First-principles data

Q: What does r²SCAN+rVV10 with HSE06 band edges give for a N dopant on a Se site (N_Se) in Sr₂Si₂Se₅ (#14) (4e site (0.09, 0.08, 0.94)) (remark: further charges may be stable)?
A: The number of singly occupied orbitals in the 0 charge state is 1 and the number of singly occupied orbitals in the -1 charge state is 0.00.

Q: What does r²SCAN+rVV10 with HSE06 band edges give for a Sr dopant on a Rb site (Sr_Rb) in Rb₂Pd₃Se₄ (#70) (remark: further charges may be stable)?
A: The number of singly occupied orbitals in the +1 charge state is 0.00 and the number of singly occupied orbitals in the 0 charge state is 1.

Q: What does r²SCAN with HSE06 band edges give for a Mn dopant on a Ga site (Mn_Ga) in AgHg₂GaS₄ (#121) (remark: further charges may be stable)?
A: The number of singly occupied orbitals in the +2 charge state is 2, the number of singly occupied orbitals in the +1 charge state is 3, the number of singly occupied orbitals in the 0 charge state is 4 and the number of singly occupied orbitals in the -1 charge state is 5.

Task: estimate the r²SCAN with HSE06 band edges result for a Ta antisite on the Bi site (Ta_Bi) in orthorhombic BiTaO₄.
Answer: number of singly occupied orbitals in the +2 charge state 0.00, number of singly occupied orbitals in the 0 charge state 0.00, number of singly occupied orbitals in the -1 charge state 1 and number of singly occupied orbitals in the -2 charge state 0.00

Q: What does r²SCAN with HSE06 band edges give for a N dopant on an O site (N_O) in X1-La₂SiO₅ (4e site (0.29, 0.07, 0.37))?
A: The number of singly occupied orbitals in the +3 charge state is 0.00, the number of singly occupied orbitals in the +1 charge state is 0.00, the number of singly occupied orbitals in the 0 charge state is 1 and the number of singly occupied orbitals in the -1 charge state is 0.00.

Task: estimate the r²SCAN with HSE06 band edges result for a Zn vacancy defect (Vac_Zn) in Sr₂ZnPdO₅ (#36).
Answer: number of singly occupied orbitals in the +2 charge state 0.00, number of singly occupied orbitals in the +1 charge state 1, number of singly occupied orbitals in the 0 charge state 0.00, number of singly occupied orbitals in the -1 charge state 1 and number of singly occupied orbitals in the -2 charge state 0.00

Q: What does r²SCAN with HSE06 band edges give for a N dopant on an O site (N_O) in Cs₃LiTi₇O₁₆ (#1) (site 1a: 0.45 0.33 0.58) (remark: further charges may be stable)?
A: The number of singly occupied orbitals in the +3 charge state is 0.00, the number of singly occupied orbitals in the +2 charge state is 1 and the number of singly occupied orbitals in the -1 charge state is 0.00.

Q: What does r²SCAN with HSE06 band edges give for O vacancy in Y2OS2 (P21/c) (remark: further charges may be stable)?
A: The number of singly occupied orbitals in the +2 charge state is 0.00, the number of singly occupied orbitals in the +1 charge state is 1 and the number of singly occupied orbitals in the 0 charge state is 0.00.

Task: estimate the r²SCAN+rVV10 with HSE06 band edges result for a Cr dopant on a Cu site (Cr_Cu) in TlCuThSe₃ (#63).
Answer: number of singly occupied orbitals in the +2 charge state 3, number of singly occupied orbitals in the +1 charge state 4, number of singly occupied orbitals in the 0 charge state 5 and number of singly occupied orbitals in the -1 charge state 4

Task: estimate the r²SCAN+rVV10 with HSE06 band edges result for an O vacancy defect (Vac_O) in PrOBr (#129) (remark: further charges may be stable).
Answer: number of singly occupied orbitals in the +2 charge state 0.00, number of singly occupied orbitals in the +1 charge state 1 and number of singly occupied orbitals in the 0 charge state 0.00

Task: estimate the r²SCAN with HSE06 band edges result for a Ni dopant on a Mg site (Ni_Mg) in karrooite (MgTi₂O₅) (#63).
Answer: number of singly occupied orbitals in the +3 charge state 1, number of singly occupied orbitals in the +2 charge state 0.00, number of singly occupied orbitals in the +1 charge state 3 and number of singly occupied orbitals in the 0 charge state 2

Task: estimate the r²SCAN+rVV10 with HSE06 band edges result for Sb on Al's site in GaAl3Sb4 (P-43m).
Answer: number of singly occupied orbitals in the +2 charge state 0.00, number of singly occupied orbitals in the +1 charge state 1 and number of singly occupied orbitals in the 0 charge state 0.00

Task: estimate the r²SCAN with HSE06 band edges result for an In vacancy defect (Vac_In) in Ba₂InTaO₆ (#225).
Answer: number of singly occupied orbitals in the +3 charge state 0.00, number of singly occupied orbitals in the +2 charge state 1, number of singly occupied orbitals in the +1 charge state 0.00 and number of singly occupied orbitals in the -3 charge state 0.00

Task: estimate the r²SCAN with HSE06 band edges result for a Sb antisite on the Ba site (Sb_Ba) in BaSb₂B₂O₇ (#155) (remark: further charges may be stable).
Answer: number of singly occupied orbitals in the +1 charge state 0.00 and number of singly occupied orbitals in the 0 charge state 1

Q: What does r²SCAN with HSE06 band edges give for a Si vacancy defect (Vac_Si) in LaSiBO₅ (#144)?
A: The number of singly occupied orbitals in the +2 charge state is 0.00, the number of singly occupied orbitals in the 0 charge state is 2, the number of singly occupied orbitals in the -1 charge state is 1, the number of singly occupied orbitals in the -2 charge state is 0.00 and the number of singly occupied orbitals in the -4 charge state is 0.00.

Task: estimate the r²SCAN with HSE06 band edges result for a N antisite on the Al site (N_Al) in YAl₃N₄ (#8) (site 2a: 0.75 0 0.41) (remark: further charges may be stable).
Answer: number of singly occupied orbitals in the +1 charge state 1, number of singly occupied orbitals in the 0 charge state 0.00, number of singly occupied orbitals in the -1 charge state 1, number of singly occupied orbitals in the -2 charge state 0.00 and number of singly occupied orbitals in the -3 charge state 1